Calculated properties

According to r²SCAN+rVV10, GaPt2Sb in Pmn21 has a theoretical bandgap energy of 0.00 eV.
In the lab, RhAs (B31, Pnma) shows a band gap of 0 eV (a metal, no gap). According to HSE06, RhAs in P4/nmm has a theoretical bandgap energy of 0.00 eV.
According to AM05, Co4MnTiSi2 in P4/nmm has a theoretical bandgap energy of 0.00 eV.
According to revM06, Al3GaP2As2 in Amm2 (pressurized to 6 GPa) has a theoretical bandgap energy of 3.15 eV.